Computed values

At the PBEsol level, Zr2HfCu3 (P4/mmm) shows a lowest optical phonon at the zone centre (negative if imaginary) of 70.56 cm⁻¹.

According to r2SCAN+D3(BJ), GaN4Sc2Y (R3m) (in the Sc2InGaN4 lattice) has a lowest optical phonon at the zone centre (negative if imaginary) of 110.9 cm⁻¹, a mean electronic relative permittivity of 8.886 and a long-wavelength refractive index (mean over directions) of 2.981.

According to r2SCAN, 2H-carborundum (P63mc) has a lowest optical phonon at the zone centre (negative if imaginary) of 271.4 cm⁻¹, a mean lattice thermal conductivity at 300 K of 481.4 W/(m K), a lattice thermal conductivity across the c axis at 300 K of 504.4 W/(m K), a lattice thermal conductivity along the c axis at 300 K of 435.4 W/(m K) and a mean lattice thermal conductivity at 300 K with a single isotope of each element of 543.4 W/(m K). As measured, SiC (4H, P63mc) has a thermal conductivity of 345 W/(m K) (single crystal, along c, 300 K, semi-insulating). As measured, SiC (6H, P63mc) has a thermal conductivity of 4.9 W/(cm K), or 490 W/(m K) (single crystal, in the basal plane, 300 K, n-type, N impurity 1e17 per cm3, longitudinal heat flow). As measured, SiC (phase not stated) has a thermal conductivity of 4.9 W/(cm K) (approximate).

At the PET-MAD-S 1.6 (machine-learned potential) level, PtS8Sn3 (R-3m) shows a lowest optical phonon at the zone centre (negative if imaginary) of 71.18 cm⁻¹, a mean lattice thermal conductivity at 300 K of 8.497 W/(m K), a lattice thermal conductivity across the c axis at 300 K of 7.491 W/(m K), a lattice thermal conductivity along the c axis at 300 K of 10.51 W/(m K) and a mean lattice thermal conductivity at 300 K with a single isotope of each element of 8.666 W/(m K).

At the rVV10 level, stannic sulfide (R-3m) (+1.6% (0001) biaxial strain, out-of-plane dimension fixed) shows a lowest optical phonon at the zone centre (negative if imaginary) of 23.36 cm⁻¹.

At the PBEsol level, TiMoN (P4/mmm) shows a lowest optical phonon at the zone centre (negative if imaginary) of 221.2 cm⁻¹.

At the r2SCAN level, TiPd2O6 (P-31m) (on the lattice of ZrPd2O6) (remark: doubtful: two programs disagree under PBEsol) shows a lowest optical phonon at the zone centre (negative if imaginary) of -182.9 cm⁻¹.

According to PET-OMat-S (machine-learned potential), Al2MoNi (P4mm) has a lowest optical phonon at the zone centre (negative if imaginary) of 115.7 cm⁻¹.

According to MACE-MPA-0 (machine-learned potential), AlAs3Ga3N (Pm) has a lowest optical phonon at the zone centre (negative if imaginary) of 66.26 cm⁻¹.

According to r2SCAN, Mg2Se5Zn3 (R3m) has a lowest optical phonon at the zone centre (negative if imaginary) of 36.00 cm⁻¹, a mean electronic relative permittivity of 5.435, a long-wavelength refractive index (mean over directions) of 2.331 and a birefringence (extraordinary less ordinary index) of -0.041.

According to PBEsol, Cd3Mg2S3Te2 (R3m) (+1.6% strain applied along the [11-20] axis) has a lowest optical phonon at the zone centre (negative if imaginary) of 23.18 cm⁻¹.

According to PBEsol, HgMg3Te8Zn4 (P3m1) has a lowest optical phonon at the zone centre (negative if imaginary) of 14.70 cm⁻¹.

According to PET-OMAD-S (machine-learned potential), AgAl7 (P-1) has a lowest optical phonon at the zone centre (negative if imaginary) of 84.17 cm⁻¹.

At the PET-OMat-S (machine-learned potential) level, AgAl4 (I4/mmm) shows a lowest optical phonon at the zone centre (negative if imaginary) of 60.47 cm⁻¹.

According to PBEsol, CoGeMn2 (F-43m) (+4.5% [110]/[001] shear strain) (remark: doubtful) has a lowest optical phonon at the zone centre (negative if imaginary) of 204.8 cm⁻¹.

At the r2SCAN level, K2PtS2 (Cmc21) shows a lowest optical phonon at the zone centre (negative if imaginary) of 21.40 cm⁻¹, a mean electronic relative permittivity of 4.848 and a long-wavelength refractive index (mean over directions) of 2.202.

At the PET-OMAD-S (machine-learned potential) level, Cu8NbTaTi2 (C2/m) (-1% equibiaxial strain in (010)) shows a lowest optical phonon at the zone centre (negative if imaginary) of 75.77 cm⁻¹.

At the LDA level, Ag2InSb (Pmmm) (remark: doubtful: it relaxed to a cell whose proportions differ from the given one's by over 8%) shows a lowest optical phonon at the zone centre (negative if imaginary) of -41.77 cm⁻¹.

At the r2SCAN level, AgAu6Li (Cmmm) (-1.5% strain applied along the [010] axis) shows a lowest optical phonon at the zone centre (negative if imaginary) of 51.35 cm⁻¹.

According to MACE-MPA-0 (machine-learned potential), Cu4InNb (F-43m) has a lowest optical phonon at the zone centre (negative if imaginary) of 70.74 cm⁻¹.

According to r2SCAN, NbFe4Au (F-43m) (on the lattice of ZrFe4Au) has a lowest optical phonon at the zone centre (negative if imaginary) of 109.8 cm⁻¹.

According to AM05, CdH6RuSr (R3m) has a lowest optical phonon at the zone centre (negative if imaginary) of 93.51 cm⁻¹.

According to PET-OMat-S (machine-learned potential), CrF6Sb (R-3) has a lowest optical phonon at the zone centre (negative if imaginary) of 53.77 cm⁻¹.

According to r2SCAN, O4SnZr (I-4m2) (+1.6% equibiaxial strain in (001)) has a lowest optical phonon at the zone centre (negative if imaginary) of 143.8 cm⁻¹, a mean lattice thermal conductivity at 300 K of 19.87 W/(m K), a lattice thermal conductivity across the c axis at 300 K of 23.38 W/(m K), a lattice thermal conductivity along the c axis at 300 K of 12.85 W/(m K) and a mean lattice thermal conductivity at 300 K with a single isotope of each element of 20.25 W/(m K).